{"compound": "HfZr₃O₈", "space_group": "No. 121", "method": "DFT (PBE)", "cell volume [Å³]": 274.0, "number of formula units Z": 2}
{"compound": "TlLuMg₃S₅", "space_group": "No. 10", "method": "r2SCAN+rVV10", "unit cell volume (Z = 4) [Å³]": 810.0}
{"compound": "MgGeCS", "space_group": "No. 25", "method": "PET-MAD-S 1.6 (machine-learned potential)", "conventional cell volume (Z = 1) [Å³]": 67.16}
{"compound": "PtNi2Cu3", "space_group": "Amm2", "method": "r2SCAN meta-GGA", "cell volume V (12 atoms) [Å³]": 142.8, "volume per atom [Å³]": 11.90}
{"compound": "Sc₂RuFe₃", "space_group": "No. 194", "method": "DFT (PBE)", "unit-cell volume [Å³]": 174.6, "number of formula units Z": 2, "volume per atom [Å³]": 14.55}
{"compound": "Ir6Ge2Si", "space_group": "P-6", "method": "MACE-MPA-0 (machine-learned potential)", "cell volume V (9 atoms) [Å³]": 132.0}
{"compound": "Nb₂CN", "space_group": "No. 59", "method": "PET-OMat-S (machine-learned potential)", "volume of the conventional unit cell (Z = 2) [Å³]": 90.54}
{"compound": "ordered SrSn₀.₅Ge₀.₅P₂", "space_group": "No. 82", "method": "AM05", "unit cell volume (16 atoms) [Å³]": 408.3}
{"compound": "copper indium disulfide (CuInS₂)", "space_group": "No. 166", "method": "PET-OMAD-S (machine-learned potential)", "unit cell volume (hexagonal axes) [Å³]": 269.0, "number of atoms in the cell": 12}
{"compound": "AlBP₂", "space_group": "No. 115", "method": "r2SCAN meta-GGA", "unit cell volume [Å³]": 63.35, "number of formula units Z": 1}
{"compound": "Ir₃Te₂", "space_group": "No. 155", "method": "PET-OMat-S (machine-learned potential)", "volume of the unit cell (hexagonal axes, Z = 3) [Å³]": 306.2}
{"compound": "Be₃B₁₁C₂", "space_group": "No. 8", "method": "r2SCAN meta-GGA", "volume of the conventional unit cell [Å³]": 230.1, "number of formula units Z": 2, "volume per atom [Å³]": 7.190}